V$_2$TiSrO$_8$ (P-3m1) (started as P-3) was studied in HSE06 hybrid DFT, where its calculated minimum direct band gap equals 3.809 eV and its E − E(P-3m1) equals 0.00 meV/atom.

Within LAK, Cs2TlCl5 (I4mm) (-0.75% uniaxial strain along [110]) is found to have a calculated minimum direct band gap of 2.657 eV.